Computed values

| Crystal | Space group | Method | Result |
|---|---|---|---|
| NbWS₂Se₂ | Cm, no. 8 | PBE+D3(BJ) | cell volume V (12 atoms) 227.4 Å³; volume per atom 18.95 Å³ |
| LaIr₂Al₂B | P4/mmm, no. 123 | MS-PBEl | cell volume V 100.6 Å³; number of formula units Z 1 |